r²SCAN gives MnRhZn2 (space group #225) a plasma frequency of 4.48 eV, a square root of the mean-square Fermi velocity of 6.03 ×10⁵ m/s and an interconnect figure of merit ρλ of 15.5 ×10⁻¹⁶ Ω m².
r²SCAN predicts that MnPu2N2Te2 (space group #12) has a plasma frequency of 0.65 eV, a square root of the mean-square Fermi velocity of 0.96 ×10⁵ m/s, an interconnect figure of merit ρλ of 136 ×10⁻¹⁶ Ω m², a min. plasma freq. of 0.41 eV, a ħω_p (max) of 0.78 eV and a product of resistivity and electron mean free path along the most favourable axis of 90.6 ×10⁻¹⁶ Ω m².
r²SCAN gives Mo2AlGe3 (space group #1) a plasma frequency of 2.16 eV, a square root of the mean-square Fermi velocity of 3.09 ×10⁵ m/s, an interconnect figure of merit ρλ of 35.5 ×10⁻¹⁶ Ω m², a min. plasma freq. of 2.01 eV, a ħω_p (max) of 2.36 eV and a product of resistivity and electron mean free path along the most favourable axis of 29.9 ×10⁻¹⁶ Ω m².
r²SCAN predicts that SrLaPd10 (space group #47) has a plasma frequency of 4.04 eV, a square root of the mean-square Fermi velocity of 3.56 ×10⁵ m/s, an interconnect figure of merit ρλ of 11.8 ×10⁻¹⁶ Ω m², a min. plasma freq. of 3.22 eV, a ħω_p (max) of 4.91 eV and a product of resistivity and electron mean free path along the most favourable axis of 7.53 ×10⁻¹⁶ Ω m².